Calculated properties

Task: estimate the SevenNet-0 (machine-learned potential) result for Ag4Cu (P4/mmm).
Answer: volume of the unit cell (10 atoms) 168.6 Å³

Q: What does SevenNet-0+D3(BJ) (machine-learned potential) give for BiSbSe$_3$ (P2/m, #10)?
A: The volume of the unit cell (Z = 2) is 272.8 Å³.